DFT results

Sn2P2Se6 (P21/c); r2SCAN+rVV10; acceptor ionisation energy in the hydrogen-like model 9.01 meV; hydrogenic acceptor radius 19.5 Å; ionisation energy of a hydrogen-like donor 7.16 meV; orbit radius of a donor electron in the hydrogenic model 24.2 Å; ε_static (point-charge screening) 39.6